Crystal, Symmetry, Method, Remark, Result
Al4PdBa, #51, r²SCAN, -, bulk resistivity times mean free path along the axis where the product is largest 34.0 ×10⁻¹⁶ Ω m²
Au8Ag2Sc, #12, r²SCAN, "metallic, and in good metals electrons carry most of the heat", B/G 4.07; longitudinal sound velocity 3.40 km s⁻¹; transverse speed of sound 1.46 km s⁻¹; average acoustic velocity 1.65 km s⁻¹; Debye temperature 189 K; glass limit of κ_lat 0.52 W/(m·K)